Computed values

Within r2SCAN, GaFeLa in No. 12 is found to have an energy above the hull (EAH) of 184 meV atom⁻¹, an E_coh per atom of 4.09 eV atom⁻¹, a density of states at the Fermi energy of 0.50 per eV per atom, an unrenormalised electronic heat capacity coefficient of 3.54 mJ/(mol K²) and a ρ of 6.78 g cm⁻³.

Within r2SCAN, Y2MnRu2 in Immm is found to have an energy above the hull (EAH) of 13 meV atom⁻¹, an E_coh per atom of 5.11 eV atom⁻¹, a density of states at the Fermi energy of 0.78 per eV per atom, an unrenormalised electronic heat capacity coefficient of 9.25 mJ/(mol K²) and a ρ of 7.19 g cm⁻³.

NiSr2N2 in No. 139 was studied in r2SCAN, where its CV,m at 50 K equals 26.5 J/(mol K), its CV,m at 100 K equals 63.5 J/(mol K), its CV,m at 200 K equals 94.0 J/(mol K), its CV,m at 298 K equals 106.5 J/(mol K), its CV,m at 600 K equals 119.0 J/(mol K) and its CV,m at 1000 K equals 122.5 J/(mol K).

In3CuCo in No. 156 was studied in PBEsol+DMFT, where its Sommerfeld coefficient γ equals 6.600 mJ/(mol K²).

Within r2SCAN+rVV10, GaCuTeSe in No. 160 is found to have a CV,m at 50 K of 38.8 J/(mol K), a CV,m at 100 K of 71.6 J/(mol K), a CV,m at 200 K of 90.8 J/(mol K), a CV,m at 298 K of 95.6 J/(mol K), a CV,m at 600 K of 98.8 J/(mol K) and a CV,m at 1000 K of 99.2 J/(mol K).

Within PBEsol+DMFT, CuCoY2C in No. 123 is found to have a Sommerfeld coefficient γ of 5.755 mJ/(mol K²).

PtPo in No. 166 was studied in r2SCAN+rVV10, where its energy above the hull (EAH) equals 0.0 meV atom⁻¹, its E_coh per atom equals 4.51 eV atom⁻¹, its density of states at the Fermi energy equals 0.46 per eV per atom, its unrenormalised electronic heat capacity coefficient equals 2.16 mJ/(mol K²), its ρ equals 13.52 g cm⁻³ and its formation energy with SOC equals -0.140 eV atom⁻¹.

Cs3In2Br9 in P63/mmc was studied in r2SCAN+rVV10, where its CV,m at 50 K equals 217 J/(mol K), its CV,m at 100 K equals 297 J/(mol K), its CV,m at 200 K equals 333 J/(mol K), its CV,m at 298 K equals 342 J/(mol K), its CV,m at 600 K equals 347 J/(mol K) and its CV,m at 1000 K equals 349 J/(mol K).